When IrCo5Ni (space group I4mm) is calculated with PBEsol, the unit cell volume (Z = 2) is 154.5 Å³. When Ir3Pt3Rh2 (space group C222) is calculated with PET-OMAD-S (machine-learned potential), the conventional cell volume (Z = 2) is 227.3 Å³ and the volume per atom is 14.20 Å³. We ran PET-OMat-S (machine-learned potential) on Mg2Zr2Li (space group I4/mmm) (remark: doubtful: it relaxed to a cell whose proportions differ from the given one's by over 8%) and found that its unit cell volume (Z = 2) is 210.3 Å³. When LaO2 (space group I4/mmm) is calculated with r²SCAN+D4, the cell volume (6 atoms) is 81.24 Å³ and the volume per atom is 13.54 Å³.